Calculated properties

With r2SCAN meta-GGA, we obtain for NiMg₄La (space group Pmma, #51) an interband contribution to ε2 at 3 eV of 9.0 and an interband contribution to ε2 at 5 eV of 3.7.